| compound | space group | theory | result |
|---|---|---|---|
| RhAl2In | #119 | vdW-DF2 | unit cell volume 142.3 Å³; number of formula units Z 2 |
| Ta2O5 | #65 | DFT-HSE06 | volume of the unit cell 192.2 Å³; number of atoms in the cell 14 |
| pyrite-type OsSe2 | - | DFT-r2SCAN | cell volume (Z = 4) 213.8 Å³ |
| PdPt3 | #139 | r2SCAN+SOC | unit cell volume 121.3 Å³; number of formula units Z 2 |
| Mg2Cd | Cmcm | DFT-PBE | unit cell volume 262.0 Å³; number of formula units Z 4 |
| Ga4BP5 | #119 | GFN1-xTB (tight binding) | unit cell volume 406.4 Å³; number of atoms in the cell 20 |
| Ni3Zn2Al | #164 | DFT-r2SCAN | unit cell volume 69.72 Å³; number of atoms in the cell 6 |
| Li2HgSiTe4 | #121 | HSE06+D3 | cell volume V (16 atoms) 451.0 Å³; volume per atom 28.19 Å³ |
| MnCu4Cd5 | P4/mmm | DFT-PBEsol | unit cell volume (Z = 1) 157.1 Å³; volume per atom 15.71 Å³ |
| KTlCdSiS4 | #23 | DFT-PBEsol | volume of the conventional unit cell (Z = 2) 375.9 Å³; volume per atom 23.49 Å³ |
| VMoO5 | P4/n | DFT-r2SCAN | cell volume 188.3 Å³; number of atoms in the cell 14 |
| orthorhombic BaTiO3 | - | DFT-PBEsol | volume of the conventional unit cell 126.9 Å³; number of atoms in the cell 10 |
| Zn4STeSe2 | #6 | DFT-PBEsol | unit cell volume 366.7 Å³; number of formula units Z 2 |
| ScZr2In3 | Cmmm | MACE-MPA-0 (machine-learned potential) | cell volume (12 atoms) 266.8 Å³ |
| Mg8Au6Zn | #148 | DFT-r2SCAN | volume of the conventional unit cell (hexagonal axes) 881.5 Å³; number of formula units Z 3 |
| YZr2N3 | #164 | DFT-r2SCAN | unit-cell volume (Z = 1) 76.63 Å³ |
| BiSbS3 | C2/m | r2SCAN+D3(BJ) | unit cell volume (Z = 4) 509.0 Å³; volume per atom 25.45 Å³ |
| HfNb15 | #221 | DFT-r2SCAN | volume of the unit cell (Z = 1) 292.3 Å³ |
| MgZr2Al | #123 | DFT-r2SCAN | cell volume V (Z = 1) 83.48 Å³ |
| SiGe | P63/mmc | rSCAN | unit cell volume 71.49 Å³; number of formula units Z 2 |
| ScGe2 | Cmcm | MACE-MPA-0 (machine-learned potential) | cell volume 224.5 Å³; number of formula units Z 4 |
| Ni6PtPd | #8 | DFT-r2SCAN | conventional cell volume 568.2 Å³; number of atoms in the cell 48 |
| Au6In2Sb | #164 | DFT-r2SCAN | unit cell volume 188.2 Å³; number of atoms in the cell 9; volume per atom 20.91 Å³ |
| InTe | #216 | PET-MAD-S 1.6 (machine-learned potential) | unit cell volume 331.3 Å³; number of atoms in the cell 8; volume per atom 41.41 Å³ |
| δ-MoN | P63mc | revPBE | cell volume (Z = 8) 163.5 Å³ |
| MgSn4Te5 | #87 | DFT-PBEsol | unit cell volume 603.8 Å³; number of formula units Z 2; volume per atom 30.19 Å³ |
| LaAg8Ga4 | #140 | DFT-PBEsol | cell volume (52 atoms) 962.5 Å³ |
| MgAgP | #216 | DFT-r2SCAN | conventional cell volume 224.0 Å³; number of formula units Z 4 |
| K2MnF5·H2O | #11 | r2SCAN+U | unit cell volume 293.5 Å³; number of formula units Z 2; volume per atom 13.34 Å³ |
| 10H-SiC | #156 | PET-MAD-S 1.6 (machine-learned potential) | unit cell volume 207.0 Å³; number of formula units Z 10 |
| AlB3Sb3As | R3m | DFT-PBEsol | volume of the unit cell (hexagonal axes, 24 atoms) 465.4 Å³; volume per atom 19.39 Å³ |
| Cu2GaInO4 | #164 | DFT-r2SCAN | volume of the unit cell 98.12 Å³; number of formula units Z 1 |